[r2SCAN] tetragonal PtCu₄ (I4/m): worst-axis ρ0λ = 9.97 ×10⁻¹⁶ Ω m²
[r2SCAN] hexagonal V₇Ru₆B₈ (P6/m): worst-axis ρ0λ = 45.9 ×10⁻¹⁶ Ω m²
[r2SCAN+rVV10] Ag2Br4Cl (C2/m): worst-axis ρ0λ = 513 ×10⁻¹⁶ Ω m²
[r2SCAN] monoclinic Au₃In₂Sn (P2₁/m): worst-axis ρ0λ = 14.1 ×10⁻¹⁶ Ω m²
[r2SCAN] trigonal La₂Pd₄GaAl (P3̄m1): worst-axis ρ0λ = 22.7 ×10⁻¹⁶ Ω m²
[r2SCAN] hexagonal Mn₂AuC (P6₃/mmc): worst-axis ρ0λ = 43.2 ×10⁻¹⁶ Ω m²
[r2SCAN] LaCo2Al (P63/mmc): worst-axis ρ0λ = 20.6 ×10⁻¹⁶ Ω m², transport spin polarization = 27 %
[r2SCAN+rVV10] monoclinic Y₆GeTe₅ (C2/m): worst-axis ρ0λ = 25.5 ×10⁻¹⁶ Ω m²
[r2SCAN] tetragonal Y₂Pt₃AlSi₄ (P4̄m2): worst-axis ρ0λ = 34.2 ×10⁻¹⁶ Ω m²
[r2SCAN] rhombohedral YHf₂Ni₉ (R3̄m): worst-axis ρ0λ = 20.1 ×10⁻¹⁶ Ω m², transport spin polarization = -4 %
[r2SCAN] tetragonal La₁₂In₃Bi (P4/mmm): worst-axis ρ0λ = 22.9 ×10⁻¹⁶ Ω m², transport spin polarization = 8 %
[r2SCAN] orthorhombic Y₂RhAgAl₄ (Amm2): worst-axis ρ0λ = 38.0 ×10⁻¹⁶ Ω m²
[r2SCAN] orthorhombic Sr₂Rh₄Sn₃ (Cmce): worst-axis ρ0λ = 30.2 ×10⁻¹⁶ Ω m²
[r2SCAN+U] tetragonal Na₂MnOsO₆ (I4/m): worst-axis ρ0λ = 30.0 ×10⁻¹⁶ Ω m², transport spin polarization = -34 %
[r2SCAN] orthorhombic Ti₅Pt₆Zn (Immm): worst-axis ρ0λ = 26.4 ×10⁻¹⁶ Ω m²
[r2SCAN] Zr2TiNi (P4mm): worst-axis ρ0λ = 15.8 ×10⁻¹⁶ Ω m²